DFT results

- BPS4 in I222, F on S's site: r²SCAN+rVV10 with HSE06 band edges zero-phonon line energy E_ZPL for capture of a hole by the defect with charge -1 1.66 eV, relaxation energy for hole capture in charge state -1 0.58 eV, ⟨ħω⟩ (h⁺ capture, initial q = -1) 32 meV, lower bound to the Huang-Rhys S factor for hole capture at a centre in charge state -1 18.4, ΔEb (classical, nonradiative hole capture, q = -1) 0.49 eV, peak photon energy emitted if hole capture by the -1 charge state is radiative 1.07 eV
- tetragonal Ca4AsSeSCl in I-4m2, no. 119: DFT-PBEsol calculated smallest direct gap 1.268 eV
- CaLaZnTaO6 in Cm: DFT-r2SCAN static relative permittivity 46
- luzonite-type In0.25Ga0.75P: DFT-r2SCAN average volume of indium atoms by Bader partitioning 20.4 Å3, average volume of gallium atoms by Bader partitioning 15.1 Å3, average volume of phosphorus atoms by Bader partitioning 26.7 Å3